Calculated properties

SbAs (R3m, no. 160)
functional: hybrid DFT (HSE06)
conventional cell volume (hexagonal axes, Z = 3): 157.0 Å³

Sb₅GaN₄As₂ (P31m, no. 157)
functional: DFT (r2SCAN)
unit-cell volume: 253.3 Å³
number of atoms in the cell: 12

As₃Se₂ (R3̄m, no. 166)
functional: DFT (r2SCAN)
remark: doubtful: it relaxed to a cell whose proportions differ from the given one's by over 8%
conventional cell volume (hexagonal axes, 15 atoms): 353.1 Å³

SrRhNiBiSb (P4/nmm, no. 129)
functional: MACE-MPA-0 (machine-learned potential)
volume of the conventional unit cell (10 atoms): 227.3 Å³
volume per atom: 22.73 Å³

ZnAlSbTe (Pmn2₁, no. 31)
functional: r2SCAN+rVV10
conventional cell volume (Z = 2): 229.3 Å³
volume per atom: 28.66 Å³

KCu₃O₂ (R3̄m, no. 166)
functional: MACE-MPA-0 (machine-learned potential)
unit-cell volume (hexagonal axes): 314.6 Å³
number of formula units Z: 3
volume per atom: 17.48 Å³

Lu₂Y₂C₃ (C2, no. 5)
functional: r2SCAN+rVV10
volume of the unit cell: 458.1 Å³
number of formula units Z: 4

Cs₂VF₄ (I4/mmm, no. 139)
functional: DFT (PBEsol)
remark: not the ground state
volume of the conventional unit cell: 260.6 Å³
number of atoms in the cell: 14

Ag2Nb2SeS5 (Cm)
functional: DFT (r2SCAN)
volume of the conventional unit cell (20 atoms): 379.5 Å³

Ca₂Rh₆B (Fm3̄m, no. 225)
functional: DFT (PBEsol)
cell volume V: 527.8 Å³
number of atoms in the cell: 36
volume per atom: 14.66 Å³

ScSbSe₃ (R3m, no. 160)
functional: DFT-LDA
cell volume V (hexagonal axes, Z = 3): 360.6 Å³

AgScS₂ (R3m, no. 160)
functional: r2SCAN+rVV10
unit cell volume (hexagonal axes, 12 atoms): 246.8 Å³

Ti2BeSi2 (P4/mbm)
functional: DFT (r2SCAN)
unit cell volume (10 atoms): 138.0 Å³

MoC (P63/mmc)
functional: DFT (PBEsol)
unit cell volume (4 atoms): 40.93 Å³

Ru₂CuZn (P4mm, no. 99)
functional: r2SCAN+rVV10
cell volume: 51.57 Å³
number of atoms in the cell: 4
volume per atom: 12.89 Å³

Al₃BN₄ (P4̄3m, no. 215)
functional: rev-vdW-DF2
volume of the unit cell (8 atoms): 74.77 Å³
volume per atom: 9.347 Å³

MgLa4Cu (P4/mmm)
functional: DFT (PBEsol)
unit cell volume: 171.8 Å³
number of formula units Z: 1

FeN (I4/mmm, no. 139)
functional: DFT (r2SCAN)
cell volume V: 35.72 Å³
number of formula units Z: 2

Cs₂KAg₃P₂ (R3̄m, no. 166)
functional: r2SCAN+rVV10
unit-cell volume (hexagonal axes, Z = 3): 718.3 Å³

CrSeS (P3m1)
functional: rev-vdW-DF2
conventional cell volume: 55.10 Å³
number of formula units Z: 1

MgZn₅O₆ (C2, no. 5)
functional: SevenNet-0+D3(BJ) (machine-learned potential)
volume of the unit cell: 290.9 Å³
number of atoms in the cell: 24
volume per atom: 12.12 Å³

TaNiAl₂ (I4/mmm, no. 139)
functional: DFT (r2SCAN)
unit cell volume: 116.2 Å³
number of formula units Z: 2

Yb₄Se₃S (Pm3̄m, no. 221)
functional: PET-OMat-S (machine-learned potential)
unit cell volume: 174.9 Å³
number of formula units Z: 1

ZrTiO₄ (Pmc2₁, no. 26)
functional: MACE-MPA-0 (machine-learned potential)
remark: doubtful: it relaxed to a cell whose proportions differ from the given one's by over 8%
cell volume V (12 atoms): 143.1 Å³
volume per atom: 11.93 Å³

CoNi₃Si₄ (Pm, no. 6)
functional: DFT (PBE)
unit cell volume (8 atoms): 96.77 Å³

Ni2CuPb (P3m1)
functional: PET-OMat-S (machine-learned potential)
cell volume V (Z = 3): 170.7 Å³
volume per atom: 14.22 Å³

VTaSi₂ (Pmmm, no. 47)
functional: PET-MAD-S 1.6 (machine-learned potential)
unit cell volume (Z = 1): 56.94 Å³
volume per atom: 14.23 Å³

Pb₂Hg₂SSe₃ (P3m1, no. 156)
functional: DFT (PBEsol)
cell volume (8 atoms): 257.6 Å³

WSSe (R3m, no. 160)
functional: PBE+D3(BJ)
conventional cell volume (hexagonal axes, 9 atoms): 167.2 Å³

RaSrAm₂O₆ (P2₁/m, no. 11)
functional: DFT (r2SCAN)
unit cell volume: 329.8 Å³
number of atoms in the cell: 20

YScIn₂N₄ (P4mm, no. 99)
functional: PET-OMat-S+D3(BJ) (machine-learned potential)
conventional cell volume (Z = 1): 102.6 Å³
volume per atom: 12.83 Å³

RaHfF₆ (P3m1, no. 156)
functional: PBE0
unit-cell volume (8 atoms): 151.2 Å³
volume per atom: 18.90 Å³